Calculated properties

cubic spinel CoFe₂O₄ by r2SCAN+U -> formation energy -1.59 eV per atom [experimental value: formation enthalpy = -1088.7 kJ/mol, or -1.6119 eV/atom (cubic, 298 K)]
Ag₄ZrF₁₀ in No. 87 by r²SCAN -> formation energy -2.17 eV per atom
CrTiO₃ in No. 148 by r²SCAN -> formation energy -2.79 eV per atom
LiCeSnCl₆ in No. 163 by r2SCAN+U -> formation energy -1.99 eV per atom
ordered BeCd₀.₅Zn₀.₅O₂ in No. 156 by GAM -> formation energy -1.36 eV per atom
wurtzite GaAs in P63mc by GGA-PBEsol -> formation energy -0.31 eV per atom [experimental value: GaAs (F-43m): formation enthalpy = -71 kJ/mol (298 K)]
zircon-type EuVO₄ by HSE -> formation energy -2.86 eV per atom
ordered Nb₀.₅Ta₀.₅Al in No. 65 by PET-OMAD-S (machine-learned potential) -> formation energy -0.25 eV per atom
CsPdRhF6 in Imma by r²SCAN -> formation energy -2.01 eV per atom
InGeP in R3m by HSE (remark: doubtful: it includes the strain energy of another functional's geometry) -> formation energy 0.09 eV per atom
ThNi₄Al in No. 65 by r²SCAN -> formation energy -0.52 eV per atom
La₂Au₃ZnSn₄ in No. 115 by r²SCAN -> formation energy -0.63 eV per atom
cubic double perovskite Sr₂AlSbO₆ by HSE -> formation energy -2.59 eV per atom
BaMgAu₂ in No. 166 by r2SCAN+SOC -> formation energy -0.71 eV per atom
Ga₈C in No. 5 by r²SCAN -> formation energy 0.03 eV per atom
EuCu₄P₃ in No. 123 by r²SCAN -> formation energy -0.51 eV per atom
ordered Cs₀.₅Rb₀.₅Ag₃Se₂ in No. 8 by PET-OMat-S (machine-learned potential) -> formation energy -0.43 eV per atom
Cs4Cu3Ag in Pmm2 by SCAN+rVV10 (remark: doubtful: it includes the strain energy of another functional's geometry) -> formation energy 0.28 eV per atom
Mg₂Pb₃S₄Se in No. 160 by PET-OMAD-S (machine-learned potential) -> formation energy -0.71 eV per atom
B₂S₃-I by optB88-vdW -> formation energy -0.47 eV per atom [experimental value: formation enthalpy = -60.3 kcal/mol (298.15 K, crystalline)]
Na2Co(SO4)2·4H2O in P21/c by r2SCAN+U -> formation energy -1.49 eV per atom
Na₂Cd₂TeO₆ in No. 12 by r²SCAN -> formation energy -1.47 eV per atom
SrAgCuSe2 in C2/m by r²SCAN -> formation energy -0.95 eV per atom
C15H8BrCl2FO in Pc by r2SCAN+rVV10 -> formation energy -0.10 eV per atom
Co₂Pd₂Pt₅ in No. 2 by r²SCAN -> formation energy -0.07 eV per atom
Mn₆Ni₁₆P₇ in No. 225 by r²SCAN -> formation energy -0.53 eV per atom
CdTe in No. 186 by HSE -> formation energy -0.59 eV per atom [experimental value: CdTe (zincblende, F-43m): formation enthalpy = -22.1 kcal/mol]
CdSb2 in Pna21 by r2SCAN+rVV10 -> formation energy -0.02 eV per atom
Sr₂PO₃N in No. 62 by r²SCAN -> formation energy -2.64 eV per atom
CuNiFeKrS₄ in No. 12 by r2SCAN+rVV10 -> formation energy -0.37 eV per atom
ordered SnMgS₀.₅Se₁.₅ in No. 156 by DFT-LDA (remark: doubtful: it includes the strain energy of another functional's geometry) -> formation energy -0.70 eV per atom
FeBi₂ in No. 140 by HSE (remark: doubtful: it includes the strain energy of another functional's geometry) -> formation energy 0.26 eV per atom